First-principles data

Calculations on TaSi2 [Fddd] with r2SCAN+D3(BJ)+SOC yield a unit cell volume (Z = 8) of 342.9 Å³. With PBEsol, we obtain for Sc2InAlN4 [P2/m] a volume of the conventional unit cell of 86.79 Å³ and a number of formula units Z of 1.